{"formula": "InBiS", "sg": "C2/m, monoclinic", "xc": "r²SCAN+D3(BJ)", "volume of the conventional unit cell (Z = 4) [Å³]": 361.3}
{"formula": "barium hexaferrite (BaFe₁₂O₁₉)", "xc": "DFT-LDA", "volume of the conventional unit cell (Z = 2) [Å³]": 572.2, "volume per atom [Å³]": 8.940}
{"formula": "Sc₃BN", "sg": "Imm2, orthorhombic", "xc": "DFT (r2SCAN)", "volume of the conventional unit cell [Å³]": 158.0, "number of formula units Z": 2}
{"formula": "Al₂BAs₃", "sg": "Imm2, orthorhombic", "xc": "DFT (PBEsol)", "volume of the conventional unit cell (12 atoms) [Å³]": 234.6}
{"formula": "CaAl3Zn", "sg": "I4mm", "xc": "BEEF-vdW", "volume of the conventional unit cell (Z = 2) [Å³]": 201.5}
{"formula": "lutetium manganite (LuMnO₃)", "sg": "P6₃cm, hexagonal", "xc": "DFT (r2SCAN)", "volume of the conventional unit cell (Z = 6) [Å³]": 355.8, "volume per atom [Å³]": 11.86}
{"formula": "Sr2CeTcO6", "sg": "P21/c", "xc": "DFT (r2SCAN)", "volume of the conventional unit cell (Z = 2) [Å³]": 284.4, "volume per atom [Å³]": 14.22}
{"formula": "ordered WGe₀.₅Si₁.₅", "sg": "P4/nmm, tetragonal", "xc": "DFT (r2SCAN)", "volume of the conventional unit cell [Å³]": 165.8, "number of atoms in the cell": 12}
{"formula": "CaCu₄P₂", "sg": "R-3m, rhombohedral", "xc": "hybrid DFT (HSE06)", "volume of the conventional unit cell (hexagonal axes) [Å³]": 316.1, "number of atoms in the cell": 21}
{"formula": "LiCdF4", "sg": "P-1", "xc": "DFT (r2SCAN)", "volume of the conventional unit cell [Å³]": 142.3, "number of formula units Z": 2}
{"formula": "Co₆TaSi₄", "sg": "P-6m2, hexagonal", "xc": "PET-OMat-S (machine-learned potential)", "volume of the conventional unit cell (11 atoms) [Å³]": 128.3}
{"formula": "ZnCr2O4", "sg": "Fd-3m", "xc": "DFT (r2SCAN)", "volume of the conventional unit cell (56 atoms) [Å³]": 576.8, "volume per atom [Å³]": 10.30}